a-SiO2/a-HfO2 (oxide layer: 50% Mo + 50% Y) was studied in DFT (r2SCAN) (remark: a learned potential made the glass), where its threshold shift equals -0.226 V, its added thickness equals 3.54 Å and its energy per cation from its crystalline oxide equals -0.295 eV.

a-SiO2/a-HfO2 (oxide layer: 75% Zr + 25% Dy) was studied in DFT (r2SCAN) (remark: a learned potential made the glass), where its threshold shift equals -0.199 V, its added thickness equals 2.63 Å and its energy per cation from its crystalline oxide equals 0.286 eV.

amorphous SiO2/largely crystalline HfO2 with an oxide layer of 75% Rb and 25% Ti was studied in DFT (r2SCAN) (remark: a learned potential made the glass), where its threshold shift equals -1.564 V, its added thickness equals 2.786 Å and its energy per cation from its crystalline oxide equals -1.530 eV.

Within DFT (r2SCAN), amorphous SiO2/HfO2 with an oxide layer of 75% Mg and 25% Sm (remark: a learned potential made the glass) is found to have a threshold shift of -0.572 V, an added thickness of 1.84 Å and an energy per cation from its crystalline oxide of 0.034 eV.